BaBS3 (P1) | r2SCAN meta-GGA (remark: signs depend on the cell's orientation) | second-order non-linear optical coefficient d22 -8.80 pm/V | second-order non-linear optical coefficient d16 3.64 pm/V | second-order non-linear optical coefficient d32 -3.61 pm/V | second-order non-linear optical coefficient d12 -3.54 pm/V | second-order non-linear optical coefficient d31 3.12 pm/V | second-order non-linear optical coefficient d23 2.78 pm/V
Zr2ZnAs (11-2) (P2_1/m) | r2SCAN meta-GGA | surface energy 1.5 J m⁻²